Calculated properties

Within Meep, on r²SCAN, monoclinic Zr3Sn4Sb2 in No. 5 (gap: HSE06) is found to have a mask's difference in best focus between two pitches of 13.1 nm and a contrast of the mask's dense lines of 90.9 %.

rhombohedral MnFe3Si4 in No. 146 (gap: HSE06) was studied in Meep, on r²SCAN, where its mask's difference in best focus between two pitches equals 6.4 nm and its contrast of the mask's dense lines equals 97.9 %.

Within Meep, on r²SCAN+rVV10, A15 V3Co (gap: HSE06) is found to have a mask's difference in best focus between two pitches of 14.4 nm and a contrast of the mask's dense lines of 91.8 %.